DFT results

Compound  Space group  Method  Result
Sr3Ca3RhPd2  P-6  r²SCAN  volume of the conventional unit cell 259.3 Å³; number of formula units Z 1
monoclinic Rb2AuCuSe2  C2/m  r2SCAN+D3(BJ)-ATM+SOC  cell volume 399.5 Å³; number of formula units Z 2
trirutile Ta2VO6  -  r²SCAN  unit-cell volume 207.4 Å³; number of atoms in the cell 18; volume per atom 11.52 Å³
tetragonal Sr2CaRuSe6  I4/m  r2SCAN+D3(BJ)-ATM  unit-cell volume (20 atoms) 512.9 Å³; volume per atom 25.65 Å³
tetragonal NaMg2Pd2Pt  P4/mmm  r²SCAN  unit cell volume 98.94 Å³; number of atoms in the cell 6
Zr3Si3N8  P-6  PET-OMAD-S+D3(BJ) (machine-learned potential)  unit-cell volume 182.3 Å³; number of formula units Z 1
HfZrO4  P21/c  HSE  unit cell volume 152.0 Å³; number of atoms in the cell 12
trigonal K2RuH6  P-3m1  GGA-PBEsol  cell volume (9 atoms) 104.3 Å³
CaNi2Ge3  I4/mmm  r²SCAN  volume of the conventional unit cell (Z = 4) 400.6 Å³
tetragonal Ir5Ni  P4/mmm  TM  cell volume V 80.97 Å³; number of formula units Z 1; volume per atom 13.50 Å³
monoclinic Mg2HgS2Te  Cm  GGA-PBEsol  cell volume (12 atoms) 318.0 Å³; volume per atom 26.50 Å³
tetragonal LiAlTa2WO10  P-421m  r²SCAN  volume of the conventional unit cell (30 atoms) 326.4 Å³
orthorhombic La3Y2Mg3  Immm  r²SCAN  volume of the conventional unit cell (Z = 2) 508.8 Å³; volume per atom 31.80 Å³
BaMgPd  Cmcm  r2SCAN+rVV10  volume of the unit cell (12 atoms) 368.6 Å³; volume per atom 30.72 Å³
triclinic CoSnF7  P-1  r2SCAN+U+rVV10  cell volume 478.1 Å³; number of formula units Z 4
tetragonal AgIn2Sn2  I4/mmm  LDA  unit cell volume 234.0 Å³; number of formula units Z 2
rhombohedral Rb3K2LiSb2  R-3m  r2SCAN+SOC  volume of the unit cell (hexagonal axes, 24 atoms) 954.6 Å³
monoclinic K3Ag3Ta2S8  C2/c  r2SCAN+rVV10  cell volume V 1724 Å³; number of formula units Z 4
orthorhombic Ti3MoZn2  Cmmm  r2SCAN+SOC  unit cell volume 185.7 Å³; number of formula units Z 2; volume per atom 15.47 Å³
Mg6GeSb  P4/nmm  r²SCAN  unit-cell volume 378.4 Å³; number of atoms in the cell 16
tetragonal La2ScAlO6  I4/m  r²SCAN  unit-cell volume 240.6 Å³; number of formula units Z 2
cubic TaMoW2  F-43m  rev-vdW-DF2  unit-cell volume 259.6 Å³; number of atoms in the cell 16
monoclinic NaSrPaZrO6  Pc  r²SCAN  cell volume (Z = 2) 287.0 Å³; volume per atom 14.35 Å³
tetragonal Fe2Pt3Ni3  P-4m2  EAM (force field)  volume of the conventional unit cell 97.38 Å³; number of atoms in the cell 8; volume per atom 12.17 Å³
hexagonal CaCuSb  P63/mmc  r²SCAN  unit-cell volume 140.2 Å³; number of formula units Z 2
CdAlSbSe  Pca21  r2SCAN+rVV10  unit cell volume 455.8 Å³; number of atoms in the cell 16; volume per atom 28.49 Å³
LiCoPO4  Cc  r2SCAN+U  unit cell volume 337.7 Å³; number of atoms in the cell 28; volume per atom 12.06 Å³
orthorhombic PdFe2Pt4Ni5  Pmm2  MACE-MPA-0 (machine-learned potential)  volume of the unit cell 159.0 Å³; number of atoms in the cell 12
triclinic NiCr2V3(PO4)6  P1  r2SCAN+U  unit cell volume (36 atoms) 419.4 Å³
trigonal Ga4TeSe2S  P3m1  PBE+D3(BJ)  cell volume V 202.0 Å³; number of atoms in the cell 8
hexagonal SrPtAs  P-6m2  r²SCAN  unit cell volume (Z = 1) 70.99 Å³
orthorhombic RuNb2O5  Imm2  r²SCAN  unit cell volume (16 atoms) 235.8 Å³